Within PBEsol, Fe2Ni (space group Immm, No. 71) is found to have an a of 2.505 angstrom, a b-axis lattice constant of 3.385 angstrom, a c of 7.806 angstrom, a ρ of 8.549 g/cc and an average nearest-neighbor distance of 2.469 angstrom.

In2Ga2PSb3 (space group P3m1, No. 156) ([0001] axis strained uniaxially by -0.8%) was studied in r2SCAN, where its a equals 4.368 angstrom, its c equals 14.35 angstrom, its ρ equals 5.360 g/cc, its average nearest-neighbor distance equals 2.646 angstrom, its minimum first-shell distance around In equals 2.553 angstrom and its maximum distance from In to its first-shell neighbors equals 2.791 angstrom.

Within HSE06, rock-salt magnesium monoxide is found to have an a of 4.202 angstrom. When MgO (Fm-3m) is measured, a = 4.21 Å (rock-salt, 298 K).

AgMnTiS4 (space group Imma, No. 74) (under biaxial strain of -1.5% in the (001) plane) was studied in r2SCAN, where its a equals 6.966 angstrom, its b-axis lattice constant equals 7.079 angstrom, its c equals 11.03 angstrom, its ρ equals 4.137 g/cc, its average nearest-neighbor distance equals 2.400 angstrom and its minimum first-shell distance around Mn equals 2.380 angstrom.